Computed values

## Zr2MoIn (P4/mmm), (001) surface
DFT (r2SCAN) results
r2SCAN molecular adsorption energy of NH3: -0.94 eV

## Se2SnY3 (C2/c, no. 15), (10-1) slab
DFT (r2SCAN) results
r2SCAN molecular adsorption energy of NH3: -1.05 eV